DFT results

Ga₂CuLiS₄ (space group I4̄2m) | r²SCAN | magnetic moment: 0.00 μB/formula unit
BeLi₂F₄ (space group P1̄) | r2SCAN+rVV10 | total spin moment: 0.00 μB/formula unit
ZrGe7 (space group Cmcm) | r²SCAN | net magnetic moment: 0.00 μB/formula unit
FeNb₂ (space group I4/mmm) | LDA | magnetic moment: 0.52 μB/formula unit
GaRbBr₃ (space group R3̄) | r2SCAN+rVV10 | magnetic moment per formula unit: 0.00 μB
KBaPO4 (space group I-4) | PBE | total spin moment: 0.00 μB per formula unit
NbV₂TiO₈ (space group Pmmm) | AM05+U (remark: another spin order may be lower) | magnetic moment: 2.77 μB per formula unit
Lu4W3Mo3O24 (space group C2) | r²SCAN | net moment: 0.00 μB per formula unit
Er₂NO (space group R3̄m) | PBEsol (remark: not the ground state; doubtful: a reported test of magnetic order or of stability may not show what is said of it) | total spin moment per formula unit: 5.12 μB
BaSrO2 (space group R-3m) | HSE06 | magnetic moment per formula unit: 0.00 μB
CoPdNi2 (space group R-3m) | r²SCAN (remark: another spin order may be lower) | magnetic moment: 3.58 μB/formula unit
SnSrK₂I₆ (space group P2₁/c) | r²SCAN | net magnetic moment per formula unit: 0.00 μB